r²SCAN+rVV10 gives Pd3Ag6Sn2Bi [P3m1] a conventional cell volume of 218.4 Å³ and a number of atoms in the cell of 12. PBEsol gives AlI3O9 [P6_3] a unit cell volume (Z = 2) of 357.0 Å³ and a volume per atom of 13.73 Å³. LDA predicts that ZnSnO2 [P4/nmm] has a cell volume V (8 atoms) of 108.9 Å³ and a volume per atom of 13.61 Å³. r2SCAN predicts that RuBC [Amm2] has a unit cell volume of 54.20 Å³, a number of atoms in the cell of 6 and a volume per atom of 9.033 Å³. r²SCAN+rVV10 predicts that Li2PbNpBr8 [P-1] has a cell volume of 376.4 Å³ and a number of atoms in the cell of 12. PBEsol gives germanium a cell volume V of 183.9 Å³ and a number of atoms in the cell of 8. r2SCAN predicts that Rh2Pt [P-3m1] has a volume of the conventional unit cell (3 atoms) of 42.78 Å³. PBEsol gives La3Ag3Ga6AlIn2 [F222] a volume of the unit cell (60 atoms) of 1244 Å³. r²SCAN+rVV10 predicts that CuTe3 [R-3m] has a unit cell volume (hexagonal axes, 12 atoms) of 300.5 Å³. r²SCAN+U predicts that (NH4)2NaVF6 [C2/m] has a conventional cell volume (Z = 2) of 297.0 Å³. PBEsol gives GaScO3 [R3c] a unit cell volume (hexagonal axes, 30 atoms) of 321.5 Å³. PBE gives Ta4PtSi [P4/mcc] a unit cell volume (Z = 2) of 204.7 Å³.